First-principles data

We ran DFT (r2SCAN) on BiMo2S2 [P21/m] and found that its volume of the conventional unit cell is 202.3 Å³ and its number of formula units Z is 2.

When K4Na2AsP [P-6m2] is calculated with WC, the volume of the conventional unit cell is 247.2 Å³ and the number of formula units Z is 1.

We ran rev-vdW-DF2 on SnSeTe [P-3m1] and found that its volume of the conventional unit cell (Z = 2) is 174.0 Å³.

We ran hybrid DFT (HSE06) on Hf3PdNiCuAl3 [P-6] and found that its volume of the conventional unit cell (Z = 1) is 147.6 Å³.

We ran DFT (r2SCAN) on MTT-type zeolite silica [Pmmn] and found that its volume of the conventional unit cell (72 atoms) is 1302 Å³ and its volume per atom is 18.08 Å³.

When Ca2Pd2Bi [Immm] is calculated with r2SCAN+rVV10, the volume of the conventional unit cell is 231.2 Å³ and the number of formula units Z is 2.

When AgAuSe [C2/m] is calculated with r2SCANh, the volume of the conventional unit cell is 1079 Å³ and the number of atoms in the cell is 48.

We ran DFT-PBEsol on Ba2Ca4P2SbAs [I4mm] and found that its volume of the conventional unit cell is 721.5 Å³ and its number of formula units Z is 2.